| compound | symmetry | theory | result |
|---|---|---|---|
| CsCo$_2$PdBr$_8$ | R$\bar{3}$ | hybrid DFT (HSE06) | sizes of the largest moments within atomic spheres (Co) 2.57 μB; sizes of the largest moments within atomic spheres (Pd) 0.48 μB |
| CsMoH$_2$Cl$_8$ | P$\bar{1}$ | hybrid DFT (HSE06) | sizes of the largest moments within atomic spheres (Mo) 0.69 μB |
| Ca$_3$FeAlZr$_2$SiO$_{12}$ | I$\bar{4}$2d | hybrid DFT (HSE06) | sizes of the largest moments within atomic spheres (Fe) 3.82 μB; sizes of the largest moments within atomic spheres (O) 0.15 μB |
| ZnV$_3$O(PO$_4$)$_3$ | P2$_1$/m | hybrid DFT (HSE06) | sizes of the largest moments within atomic spheres (V) 1.59 μB |